| Crystal | Space group | Functional | Result |
|---|---|---|---|
| ordered SnZnS1.5Se0.5 | P3m1 | SevenNet-l3i5 (machine-learned potential) | unit cell volume 217.9 Å³; number of atoms in the cell 8 |
| Ca2RhIn | Cm | r2SCAN+rVV10 | unit cell volume (Z = 2) 210.4 Å³; volume per atom 26.30 Å³ |
| zincblende mercury(II) telluride | - | PET-OMat-S+D3(BJ) (machine-learned potential) | unit cell volume 281.5 Å³; number of atoms in the cell 8 |
| lithium metagallate (LiGaO2) | P4/mmm | DFT-PBE | unit cell volume (Z = 1) 34.55 Å³; volume per atom 8.637 Å³ |
| Ba4Ca5P6 | P31m | r2SCAN+rVV10 | unit cell volume (15 atoms) 473.7 Å³ |
| SrW3 | P-3m1 | DFT (r2SCAN) | unit cell volume 2152 Å³; number of formula units Z 20; volume per atom 26.90 Å³ |
| Sc5Pd2Bi | I4/mcm | DFT (r2SCAN) | unit cell volume (32 atoms) 689.3 Å³; volume per atom 21.54 Å³ |
| RbBaBiO4 | I4mm | DFT (r2SCAN) | unit cell volume (Z = 2) 247.1 Å³; volume per atom 17.65 Å³ |